Crystal; Space group; System; Theory; Remark; Result
cubic Nb₃Sn; -; -; r2SCAN; -; D(EF) 1.38 per eV per atom
Ia-3 Dy₂O₃(110)/P-4m2 InGaAs₂(112) [zincblende (110)] heterojunction; -; -; r2SCAN+rVV10 with HSE06 band edges; 4f levels left out; "Ev(Dy₂O₃) - Ev(InGaAs₂) -2.57 eV; Ec(Dy₂O₃) - Ec(InGaAs₂) 2.37 eV"
YSc₂InN; P4/mmm; +0.75% strain applied along the [110] axis; HSE12; -; calculated bandgap 0.0 eV
YAu2Ge2; I4/mmm; -; r2SCAN; -; "minimum Ge–Ge interatomic distance 2.39 Å; dNN(Au–Ge) 2.60 Å; dNN(Y–Ge) 3.29 Å"